{"formula": "Yb2AlSbO6", "sg": "I4/m", "xc": "DFT-r2SCAN", "net moment [μB/formula unit]": 0.19}
{"formula": "orthorhombic LaNiGa2", "sg": "Cmmm, orthorhombic", "xc": "r²SCAN+rVV10", "total spin moment per formula unit [μB]": 0.00}